Computed values

| Crystal | Symmetry | Case | Theory | Result |
|---|---|---|---|---|
| La2ZnAl | P4/mmm, #123 | (100) surface plane, terminated by 2 La, with ZnAl beneath and, on the other side, ZnAl-terminated, with 2 La beneath | DFT (r2SCAN) | mean surface excess energy per unit area 1.16 J/m²; mean tensile surface stress τ (in-plane average) 0.8 N/m |
| Sr4Ag3In | Pmm2, #25 | - | DFT (r2SCAN) | optical dielectric constant (real part, 633 nm) -7.5; ε″(633 nm) 8.9 |